Simulation summary

KHoMo2O8 (Pbcn, no. 60) | r2SCAN | stiffness matrix element C44 17.6 GPa | stiffness matrix element C55 24.2 GPa | stiffness matrix element C66 11.9 GPa
I4/mcm W5Si3(110) on I4/mcm Mo5Si3(110) | r2SCAN+rVV10 | W_sep 5.61 J/m² | shortest interfacial contact distance 2.51 Å | work function difference (W5Si3 minus Mo5Si3) -0.184 eV
BaHf2CuAs4 (Cmcm, no. 63) | r2SCAN | Drude plasma frequency 2.66 eV | RMS Fermi velocity 4.47 ×10⁵ m/s | electrical resistivity times electron MFP 33.7 ×10⁻¹⁶ Ω m² | ωp,min 1.94 eV | Drude plasma energy (maximum over directions) 3.19 eV | best-axis ρλ 22.8 ×10⁻¹⁶ Ω m²
Sc3Si5 on Si(110), with segregated Se | r2SCAN | specific interfacial energy 0.35 J/m²
CsK3Zn2H8 (P-3m1, no. 164) | r2SCAN | hull distance 59 meV/atom | cohesive energy per atom 2.05 eV/atom | volumetric mass density 2.33 g/cm³
Sr2Sb2O7 weberite | r2SCAN | optical dielectric constant 3.70 | ionic dielectric constant 9.70 | refractive index n 1.92 | linear birefringence 0.015 | normal-incidence reflectance below the band gap 0.100 | electronic polarisability 17.0 Å³ per formula unit
Sr2TeBr2 (R-3m), sheet, 1 layer | r2SCAN+D3(BJ) | energy of cleavage 0.17 J/m²
HfPd2Cu (I4/mmm, no. 139) | r2SCAN | Hf–Pd nearest-neighbor distance 2.78 Å | Pd–Cu nearest-neighbor distance 2.78 Å
Mg4NiPdAl2 (P-6m2), 1 + 1 superlattice | PBEsol+DMFT | largest screened d-shell local moment in the paramagnetic phase 0.022 μB | largest instantaneous d-shell moment m_inst 0.903 μB | quasi-particle mass in units of the bare band mass 1.042
4H-SiC (P63mc, no. 186), Cl at the C position neighboring Sc at the Si position (Cl(C)–Sc(Si)) | HSE06 | total magnetic moment in charge state +2 0 μB | total magnetic moment in charge state +1 1 μB | total magnetic moment in charge state 0 0 μB | total magnetic moment in charge state -1 1 μB | total magnetic moment in charge state -2 0 μB
Y2MgCoC (P4/mmm) | r2SCAN | CIELAB lightness L* 75 | CIELAB a* (+ red, − green) 1 | CIELAB b* -2 | CIELAB chroma 2
CaWO4 (I41/a) | r2SCAN+U | elastic shear modulus 38 GPa | Young's modulus E 99 GPa [experiment: shear modulus = 37.18 GPa (tetragonal, 295 K, Hill average of single-crystal elastic constants), Young's modulus = 96 GPa]
Ca2CuZn2P3 (P63/mmc, no. 194) | r2SCAN+SOC (remark: The undoped crystal's own electrons and holes change the coefficient by 10 μV/K or more up to 10¹⁹ per cm³ at 600 K and up to 10¹⁹ at 900 K, and the second set's often at heavier doping and lower temperature too. Those values hang on the gap, and on giving electrons and holes the same relaxation time. r2SCAN usually makes a gap too narrow. HSE06 gives these bands a gap of 0.88 eV) | σ/τ at zero doping and T = 300 K 0.00093 ×10¹⁸ per Ω m s | σ/τ at zero doping and T = 600 K 0.18 ×10¹⁸ per Ω m s | σ/τ at zero doping and T = 900 K 1.3 ×10¹⁸ per Ω m s
Zn2AlBiO6 (R3) | MACE-MPA-0 (machine-learned potential) | E_f -1.71 eV/atom
hexagonal Fe2P | HSE06 | aggregate shear modulus 67.1 GPa | aggregate Young's modulus 167 GPa | ν_iso 0.249
Cs3TlBr6 (P21/c, no. 14) | r2SCAN+rVV10 | hull distance 44 meV/atom | cohesive energy per atom 2.84 eV/atom | volumetric mass density 4.34 g/cm³ | formation energy with SOC -1.470 eV/atom
weberite (Na2MgAlF7), electrons as charge carriers | HSE06+SOC | (PF/τ)_max (300 K) 3.2 ×10¹⁰ W/(m K² s) | (PF/τ)_max (600 K) 8.9 ×10¹⁰ W/(m K² s) | (PF/τ)_max (900 K) 16 ×10¹⁰ W/(m K² s)
Y2MoTiO7 (I41/a, no. 88), disordered solid solution | r2SCAN+U | cell volume per atom 12.1 Å^3/atom
ilmenite-type CaSnO3(10-11), 18.2 Å film | r2SCAN+rVV10+SOC | surface energy σ 1.64 J/m²
C16H8F4N2 (C2/c) | r2SCAN+rVV10 | electron effective mass along a direction 3° from [001] 3.4 m₀ | me* along b 4.7 m₀ | conduction-band effective mass 3° off the bc-plane normal 18 m₀
Ba2Pd4ZnSb3 (P-4m2) | r2SCAN | 400–700 nm absorption cross section per volume of a sphere in water in the small-particle limit 28 μm²/μm³ | 700–1350 nm absorption cross section per volume of a sphere in water in the small-particle limit 7.6 μm²/μm³
KSr(BH4)3 (Pna21, no. 33) | r2SCAN | stiffness matrix element C11 27.5 GPa | stiffness matrix element C12 6.9 GPa | stiffness matrix element C13 9.3 GPa | stiffness matrix element C22 22.3 GPa | stiffness matrix element C23 9.9 GPa | stiffness matrix element C33 29.0 GPa
NaMn3(CO3)4 (R32) | r2SCAN+U | electric field gradient Vzz at Na -0.69 ×10²¹ V/m² | η of the EFG at Na 0.00 | magnitude of e²qQ/h at the Na site 1.73 MHz | Na NQR frequency ν_NQR (highest line) 0.866 MHz | electric field gradient Vzz at Mn -1.45 ×10²¹ V/m² | η of the EFG at Mn 0.27
YNiCu2Ga4 (R-3m) | r2SCAN | 400–700 nm absorption cross section per volume of a sphere in water in the small-particle limit 14 μm²/μm³ | 700–1350 nm absorption cross section per volume of a sphere in water in the small-particle limit 7.5 μm²/μm³